First-principles data

La3Sb (Pm-3n, #223) was studied in r2SCAN, where its cell volume V (8 atoms) equals 264.4 Å³.
α-NbPt3 was studied in r2SCAN, where its cell volume V (8 atoms) equals 125.3 Å³.
Within MACE-MPA-0 (machine-learned potential), Hf4CrAlN2 (P-6m2, #187) is found to have a cell volume V (Z = 1) of 122.6 Å³ and a volume per atom of 15.32 Å³.
Within PBEsol, ZrS2 (I41/amd, #141) is found to have a cell volume V (Z = 4) of 275.4 Å³.
BiRuTi2O6 (R3, #146) was studied in PBEsol, where its cell volume V (hexagonal axes, 30 atoms) equals 339.0 Å³.
Within r2SCAN+rVV10, NpB2O6 (C2, #5) is found to have a cell volume V (Z = 2) of 224.1 Å³ and a volume per atom of 12.45 Å³.
CuAl2B6 (C2/m, #12) was studied in MACE-MPA-0 (machine-learned potential), where its cell volume V (Z = 2) equals 149.7 Å³.
SiSe2 (I-42d, #122) was studied in HSE06, where its cell volume V (Z = 4) equals 319.3 Å³ and its volume per atom equals 26.61 Å³.
Eu2STe (P4/mmm, #123) was studied in PBE, where its cell volume V (4 atoms) equals 120.5 Å³.
Fr2PbS3 (C2/m, #12) was studied in r2SCAN+rVV10, where its cell volume V equals 912.7 Å³, its number of atoms in the cell equals 24 and its volume per atom equals 38.03 Å³.
Ga3YN4 (Cm) was studied in r2SCAN, where its cell volume V equals 207.9 Å³, its number of atoms in the cell equals 16 and its volume per atom equals 12.99 Å³.
Within PET-MAD-S 1.6 (machine-learned potential), ZnSiSb2 (Pna21) is found to have a cell volume V of 439.9 Å³ and a number of atoms in the cell of 16.